Calculated properties

* VPt (P4/mmm, #123), -2% uniaxial strain along [001]: DFT-HSE06 density of states within about 0.2 eV of the Fermi level 0.421 states/eV per atom, mean Fermi velocity 6.918 10⁵ m/s, energy relative to the unstrained cell 6.100 meV/atom, uniaxial stress, positive in tension -7.145 GPa
* KRh2P2 (I4/mmm, #139): WC density of states within about 0.2 eV of the Fermi level 0.311 states/eV per atom
* TiCu5 (Cmmm, #65): AM05 density of states within about 0.2 eV of the Fermi level 0.785 states/eV per atom
* Pd2FeCo (Imm2, #44): DFT (LDA) density of states within about 0.2 eV of the Fermi level 0.951 states/eV per atom, mean Fermi velocity 2.587 10⁵ m/s, spin polarisation near the Fermi level -64.70 %, largest spin moment on one atom 2.844 μB, magnetocrystalline anisotropy (positive for an easy axis) -0.145 meV/atom, magnetocrystalline anisotropy per volume (positive for an easy axis) -1.838 MJ/m³